Calculated properties

We ran r2SCAN on orthorhombic MnS5Sr2Zr (Cmc2_1) and found that its mean onsite force constant of the strontium atoms is 73 N/m, its mean onsite force constant of the manganese atoms is 120 N/m, its mean onsite force constant of the zirconium atoms is 146 N/m and its mean onsite force constant of the sulfur atoms is 107 N/m.
We ran r2SCAN on TiP-type AsHf (P6_3/mmc) and found that its mean onsite force constant of the hafnium atoms is 158 N/m and its mean onsite force constant of the arsenic atoms is 192 N/m.
When monoclinic AlNbO4 is calculated with r2SCAN, the mean onsite force constant of the aluminum atoms is 279 N/m, the mean onsite force constant of the niobium atoms is 645 N/m and the mean onsite force constant of the oxygen atoms is 268 N/m.
When orthorhombic Cd3Se2Te (Fdd2) is calculated with r2SCAN+rVV10, the mean onsite force constant of the cadmium atoms is 84 N/m, the mean onsite force constant of the tellurium atoms is 112 N/m and the mean onsite force constant of the selenium atoms is 114 N/m.
When orthorhombic K2PtS2 (Immm) is calculated with r2SCAN, the mean onsite force constant of the potassium atoms is 34 N/m, the mean onsite force constant of the platinum atoms is 221 N/m and the mean onsite force constant of the sulfur atoms is 131 N/m.
We ran r2SCAN+rVV10 on monoclinic As2BaIn2 (P2/m) and found that its mean onsite force constant of the barium atoms is 66 N/m, its mean onsite force constant of the indium atoms is 106 N/m and its mean onsite force constant of the arsenic atoms is 109 N/m.
When trigonal MgS2Zn (P3m1) is calculated with r2SCAN, the mean onsite force constant of the magnesium atoms is 124 N/m, the mean onsite force constant of the zinc atoms is 97 N/m and the mean onsite force constant of the sulfur atoms is 139 N/m.
We ran r2SCAN+rVV10 on rhombohedral InSSeY (R3m) and found that its mean onsite force constant of the yttrium atoms is 126 N/m, its mean onsite force constant of the indium atoms is 22 N/m, its mean onsite force constant of the selenium atoms is 79 N/m and its mean onsite force constant of the sulfur atoms is 92 N/m.
We ran r2SCAN on Ni (Fm-3m) and found that its mean onsite force constant of the nickel atoms is 165 N/m.
We ran r2SCAN on full-Heusler Co2SiV and found that its mean onsite force constant of the cobalt atoms is 163 N/m, its mean onsite force constant of the vanadium atoms is 203 N/m and its mean onsite force constant of the silicon atoms is 167 N/m.
We ran r2SCAN+rVV10 on Cu4ZrTe4 (I-42m) and found that its mean onsite force constant of the copper atoms is 63 N/m, its mean onsite force constant of the zirconium atoms is 227 N/m and its mean onsite force constant of the tellurium atoms is 135 N/m.
When triclinic CaF7P (P-1) is calculated with r2SCAN, the mean onsite force constant of the calcium atoms is 118 N/m, the mean onsite force constant of the phosphorus atoms is 878 N/m and the mean onsite force constant of the fluorine atoms is 215 N/m.
When carobbiite (FK) is calculated with r2SCAN, the mean onsite force constant of the potassium atoms is 51 N/m and the mean onsite force constant of the fluorine atoms is 44 N/m.
We ran r2SCAN on trigonal La2O2Se (P-3m1) and found that its mean onsite force constant of the lanthanum atoms is 176 N/m, its mean onsite force constant of the oxygen atoms is 113 N/m and its mean onsite force constant of the selenium atoms is 91 N/m.
When CdCON2H4Cl2 (P-1) is calculated with r2SCAN+rVV10, the mean onsite force constant of the cadmium atoms is 106 N/m, the mean onsite force constant of the carbon atoms is 952 N/m, the mean onsite force constant of the oxygen atoms is 416 N/m, the mean onsite force constant of the nitrogen atoms is 876 N/m, the mean onsite force constant of the hydrogen atoms is 271 N/m and the mean onsite force constant of the chlorine atoms is 64 N/m.
When orthorhombic BiO3Sc (Pnma) is calculated with r2SCAN, the mean onsite force constant of the bismuth atoms is 178 N/m, the mean onsite force constant of the scandium atoms is 222 N/m and the mean onsite force constant of the oxygen atoms is 138 N/m.